{"formula": "OSn₃Zr₅", "sg": "P6₃/mcm", "case": "spin-orbit: if heavy", "xc": "Ziman's formula (on r2SCAN's electron-phonon coupling, with PBEsol's spin-orbit correction)", "rise of the phonon-limited resistivity with temperature at 300 K in r2SCAN, with any correction for spin-orbit coupling [% per K]": 0.366}